orthorhombic indium gallium aluminum nitride In2GaAlN4 [Ama2] by SevenNet-0 (machine-learned potential) → unit-cell volume 432.6 Å³, number of atoms in the cell 32, volume per atom 13.52 Å³
trigonal cobalt platinum nickel silicide CoPtNiSi6 [P3m1] by r²SCAN → volume of the conventional unit cell 123.6 Å³, number of atoms in the cell 9
rock-salt indium arsenide by PET-OMAD-S (machine-learned potential) → cell volume V 180.9 Å³, number of formula units Z 4, volume per atom 22.62 Å³
Ga2Al3Sb4As [Imm2] by MS2 → conventional cell volume 553.7 Å³, number of formula units Z 2
HfSn3S8 [R-3m] by PBEsol → unit cell volume (hexagonal axes) 826.7 Å³, number of atoms in the cell 36, volume per atom 22.96 Å³
CuAu-ordered AlGaAs2 [P-4m2] by PBE → cell volume V 94.58 Å³, number of atoms in the cell 4, volume per atom 23.64 Å³
tetragonal silver zinc telluride Ag2ZnTe2 [P4_2/nmc] by r²SCAN → volume of the unit cell 266.6 Å³, number of formula units Z 2, volume per atom 26.66 Å³
rhombohedral yttrium gallium oxide YGaO3 [R-3c] by SevenNet-l3i5 (machine-learned potential) → conventional cell volume (hexagonal axes, Z = 6) 341.7 Å³
tetragonal MgAl2Ga intermetallic [I-4m2] by r²SCAN → conventional cell volume (8 atoms) 137.9 Å³
β-potassium bismuth sulfide by MACE-MPA-0+D3(BJ) (machine-learned potential) → unit cell volume (hexagonal axes) 319.6 Å³, number of formula units Z 3
tetragonal Ti2V2W2Zn intermetallic [I4/mmm] by LDA → conventional cell volume 199.8 Å³, number of formula units Z 2
fcc cesium by r²SCAN → unit cell volume 498.0 Å³, number of atoms in the cell 4, volume per atom 124.5 Å³
Co4As3PSeS3 [R3] by PET-OMat-S (machine-learned potential) → conventional cell volume (hexagonal axes) 522.8 Å³, number of atoms in the cell 36
tetragonal cerium osmium boride CeOs4B4 [P4_2/n] by PBE → cell volume V 230.6 Å³, number of atoms in the cell 18, volume per atom 12.81 Å³
trigonal barium indium phosphide BaInP [P3m1] by r2SCAN+rVV10 → unit-cell volume 92.67 Å³, number of atoms in the cell 3, volume per atom 30.89 Å³
cubic LaNi4Au intermetallic [F-43m] by r²SCAN → conventional cell volume 356.2 Å³, number of formula units Z 4, volume per atom 14.84 Å³
rhombohedral Ca2AuO2Br [R-3m] by HSE06 → conventional cell volume (hexagonal axes, Z = 3) 359.9 Å³
rhombohedral BiFe3O3(TeO3)3 [R3c] by r2SCAN+U → unit cell volume (hexagonal axes, Z = 6) 1843 Å³
monoclinic lanthanum copper oxide La3CuO6 [P2/m] by r2SCAN+U → unit cell volume 148.7 Å³, number of atoms in the cell 10
orthorhombic erbium chromium iron germanide Er2CrFe2Ge5 [Ibam] by r²SCAN → volume of the unit cell (Z = 4) 671.6 Å³
Sr2TlN [Cmcm] by r2SCAN+rVV10 → conventional cell volume (16 atoms) 412.2 Å³, volume per atom 25.76 Å³
alpha-germanium selenide [Pnma] by rVV10 → unit cell volume (8 atoms) 200.6 Å³, volume per atom 25.07 Å³
monoclinic cesium zinc telluride Cs2Zn2Te5 [C2/m] by r2SCAN+rVV10 → unit-cell volume 643.5 Å³, number of atoms in the cell 18, volume per atom 35.75 Å³
orthorhombic In5P2As2Sb [Imm2] by PET-OMAD-S+D3(BJ) (machine-learned potential) → unit-cell volume 545.5 Å³, number of formula units Z 2, volume per atom 27.28 Å³